Calculated properties

- InCuTeS (space group Cc): r2SCAN+rVV10 shifted to the HSE06 gap theoretical onset above band gap 0.04 eV, onset of direct absorption at 10 per μm 2.08 eV, direct absorption at 589 nm 10 per μm, efficiency of an ideal solar cell 0.5 μm thick by direct absorption 31.3 %